Calculated properties

Hf-Nb-Sn compound Hf3NbSn2 (Amm2, no. 38) by DFT-PBEsol (remark: doubtful: it relaxed to a cell whose proportions differ from the given one's by over 8%) => unit cell volume 245.5 Å³, number of atoms in the cell 12
UPdGa (P-62m) by DFT-r2SCAN => unit cell volume 179.3 Å³, number of atoms in the cell 9, volume per atom 19.92 Å³